Simulation summary

formula, space group, case, theory, remark, result
CH₃CsN₂O, "P2₁2₁2₁, No. 19", hole carriers, r2SCAN + spin-orbit coupling, "The holes are so heavy that they may hop rather than move in bands, which the calculation assumes", absolute Seebeck coefficient S(T = 600 K) at doping level N = 1e+18 cm⁻³ 794 μV/K; absolute Seebeck coefficient S(T = 600 K) at doping level N = 1e+19 cm⁻³ 595 μV/K; absolute Seebeck coefficient S(T = 600 K) at doping level N = 1e+20 cm⁻³ 397 μV/K; absolute Seebeck coefficient S(T = 600 K) at doping level N = 1e+21 cm⁻³ 202 μV/K
Y2Ag2TeSe3, Cm, electrons, HSE06 + spin-orbit coupling, -, absolute Seebeck coefficient S(T = 600 K) at doping level N = 1e+18 cm⁻³ -524 μV/K; absolute Seebeck coefficient S(T = 600 K) at doping level N = 1e+19 cm⁻³ -329 μV/K; absolute Seebeck coefficient S(T = 600 K) at doping level N = 1e+20 cm⁻³ -158 μV/K; absolute Seebeck coefficient S(T = 600 K) at doping level N = 1e+21 cm⁻³ -79 μV/K
Zn2TiO4, P4322, electrons, r2SCAN + spin-orbit coupling, -, absolute Seebeck coefficient S(T = 600 K) at doping level N = 1e+18 cm⁻³ -670 μV/K; absolute Seebeck coefficient S(T = 600 K) at doping level N = 1e+19 cm⁻³ -472 μV/K; absolute Seebeck coefficient S(T = 600 K) at doping level N = 1e+20 cm⁻³ -278 μV/K; absolute Seebeck coefficient S(T = 600 K) at doping level N = 1e+21 cm⁻³ -109 μV/K
AuInSnS₃, "Cmcm, No. 63", hole carriers, r2SCAN + spin-orbit coupling, "The undoped crystal's own electrons and holes change the coefficient by 10 μV/K or more up to 10¹⁸ per cm³ at 900 K, and the second set's often at heavier doping and lower temperature too. Those values hang on the gap, and on giving electrons and holes the same relaxation time. r2SCAN usually makes a gap too narrow. HSE06 gives these bands a gap of 1.26 eV", absolute Seebeck coefficient S(T = 600 K) at doping level N = 1e+18 cm⁻³ 561 μV/K; absolute Seebeck coefficient S(T = 600 K) at doping level N = 1e+19 cm⁻³ 364 μV/K; absolute Seebeck coefficient S(T = 600 K) at doping level N = 1e+20 cm⁻³ 176 μV/K; absolute Seebeck coefficient S(T = 600 K) at doping level N = 1e+21 cm⁻³ 64 μV/K
La₆BO₆N₃, "Cmcm, No. 63", hole carriers, r2SCAN + spin-orbit coupling, "The undoped crystal's own electrons and holes change the coefficient by 10 μV/K or more up to 10¹⁸ per cm³ at 900 K, and the second set's often at heavier doping and lower temperature too. Those values hang on the gap, and on giving electrons and holes the same relaxation time. r2SCAN usually makes a gap too narrow. HSE06 gives these bands a gap of 2.02 eV", absolute Seebeck coefficient S(T = 600 K) at doping level N = 1e+18 cm⁻³ 714 μV/K; absolute Seebeck coefficient S(T = 600 K) at doping level N = 1e+19 cm⁻³ 515 μV/K; absolute Seebeck coefficient S(T = 600 K) at doping level N = 1e+20 cm⁻³ 316 μV/K; absolute Seebeck coefficient S(T = 600 K) at doping level N = 1e+21 cm⁻³ 106 μV/K
SrInAs, "Pnma, No. 62", free carriers (electrons), HSE06 + spin-orbit coupling, -, absolute Seebeck coefficient S(T = 600 K) at doping level N = 1e+18 cm⁻³ -4 μV/K; absolute Seebeck coefficient S(T = 600 K) at doping level N = 1e+19 cm⁻³ -5 μV/K; absolute Seebeck coefficient S(T = 600 K) at doping level N = 1e+20 cm⁻³ -16 μV/K; absolute Seebeck coefficient S(T = 600 K) at doping level N = 1e+21 cm⁻³ -46 μV/K
MgPSe₂S, "C2/m, No. 12", free carriers (electrons), r2SCAN + spin-orbit coupling, -, absolute Seebeck coefficient S(T = 600 K) at doping level N = 1e+18 cm⁻³ -672 μV/K; absolute Seebeck coefficient S(T = 600 K) at doping level N = 1e+19 cm⁻³ -474 μV/K; absolute Seebeck coefficient S(T = 600 K) at doping level N = 1e+20 cm⁻³ -278 μV/K; absolute Seebeck coefficient S(T = 600 K) at doping level N = 1e+21 cm⁻³ -102 μV/K
MgHgSn₂P₄, "I-4, No. 82", free carriers (electrons), r2SCAN + spin-orbit coupling, -, absolute Seebeck coefficient S(T = 600 K) at doping level N = 1e+18 cm⁻³ -298 μV/K; absolute Seebeck coefficient S(T = 600 K) at doping level N = 1e+19 cm⁻³ -133 μV/K; absolute Seebeck coefficient S(T = 600 K) at doping level N = 1e+20 cm⁻³ -89 μV/K
ZnSeO₄, "Cmcm, No. 63", hole carriers, HSE06 + spin-orbit coupling, -, absolute Seebeck coefficient S(T = 600 K) at doping level N = 1e+18 cm⁻³ 730 μV/K; absolute Seebeck coefficient S(T = 600 K) at doping level N = 1e+19 cm⁻³ 532 μV/K; absolute Seebeck coefficient S(T = 600 K) at doping level N = 1e+20 cm⁻³ 336 μV/K; absolute Seebeck coefficient S(T = 600 K) at doping level N = 1e+21 cm⁻³ 157 μV/K
GaAl₂(PO₄)₃, "C2, No. 5", free carriers (electrons), r2SCAN + spin-orbit coupling, -, absolute Seebeck coefficient S(T = 600 K) at doping level N = 1e+18 cm⁻³ -518 μV/K; absolute Seebeck coefficient S(T = 600 K) at doping level N = 1e+19 cm⁻³ -322 μV/K; absolute Seebeck coefficient S(T = 600 K) at doping level N = 1e+20 cm⁻³ -142 μV/K
CuCdGaS₃, "Cm, No. 8", free carriers (electrons), r2SCAN + spin-orbit coupling, "The undoped crystal's own electrons and holes change the coefficient by 10 μV/K or more up to 10¹⁸ per cm³ at 900 K, and the second set's often at heavier doping and lower temperature too. Those values hang on the gap, and on giving electrons and holes the same relaxation time. r2SCAN usually makes a gap too narrow. HSE06 gives these bands a gap of 1.42 eV", absolute Seebeck coefficient S(T = 600 K) at doping level N = 1e+18 cm⁻³ -339 μV/K; absolute Seebeck coefficient S(T = 600 K) at doping level N = 1e+19 cm⁻³ -166 μV/K; absolute Seebeck coefficient S(T = 600 K) at doping level N = 1e+20 cm⁻³ -56 μV/K
Lu₃TaO₇, "C222₁, No. 20", hole carriers, HSE06 + spin-orbit coupling, -, absolute Seebeck coefficient S(T = 600 K) at doping level N = 1e+18 cm⁻³ 691 μV/K; absolute Seebeck coefficient S(T = 600 K) at doping level N = 1e+19 cm⁻³ 494 μV/K; absolute Seebeck coefficient S(T = 600 K) at doping level N = 1e+20 cm⁻³ 301 μV/K; absolute Seebeck coefficient S(T = 600 K) at doping level N = 1e+21 cm⁻³ 144 μV/K
Ba₂BN₂F, "Pnma, No. 62", hole carriers, HSE06 + spin-orbit coupling, -, absolute Seebeck coefficient S(T = 600 K) at doping level N = 1e+18 cm⁻³ 710 μV/K; absolute Seebeck coefficient S(T = 600 K) at doping level N = 1e+19 cm⁻³ 512 μV/K; absolute Seebeck coefficient S(T = 600 K) at doping level N = 1e+20 cm⁻³ 318 μV/K; absolute Seebeck coefficient S(T = 600 K) at doping level N = 1e+21 cm⁻³ 145 μV/K
Pt₅AlP, "P4/mmm, No. 123", hole carriers, HSE06 + spin-orbit coupling, -, absolute Seebeck coefficient S(T = 600 K) at doping level N = 1e+18 cm⁻³ 1 μV/K; absolute Seebeck coefficient S(T = 600 K) at doping level N = 1e+19 cm⁻³ 1 μV/K; absolute Seebeck coefficient S(T = 600 K) at doping level N = 1e+20 cm⁻³ 2 μV/K; absolute Seebeck coefficient S(T = 600 K) at doping level N = 1e+21 cm⁻³ 10 μV/K
chalcostibite CuSbS2, Pnma, electrons, r2SCAN + spin-orbit coupling, "The undoped crystal's own electrons and holes change the coefficient by 10 μV/K or more up to 10¹⁸ per cm³ at 900 K, and the second set's often at heavier doping and lower temperature too. Those values hang on the gap, and on giving electrons and holes the same relaxation time. r2SCAN usually makes a gap too narrow", absolute Seebeck coefficient S(T = 600 K) at doping level N = 1e+18 cm⁻³ -712 μV/K; absolute Seebeck coefficient S(T = 600 K) at doping level N = 1e+19 cm⁻³ -514 μV/K; absolute Seebeck coefficient S(T = 600 K) at doping level N = 1e+20 cm⁻³ -318 μV/K; absolute Seebeck coefficient S(T = 600 K) at doping level N = 1e+21 cm⁻³ -131 μV/K
Na₂ZnSi₂O₆, "Fdd2, No. 43", free carriers (electrons), HSE06 + spin-orbit coupling, -, absolute Seebeck coefficient S(T = 600 K) at doping level N = 1e+18 cm⁻³ -487 μV/K; absolute Seebeck coefficient S(T = 600 K) at doping level N = 1e+19 cm⁻³ -292 μV/K; absolute Seebeck coefficient S(T = 600 K) at doping level N = 1e+20 cm⁻³ -120 μV/K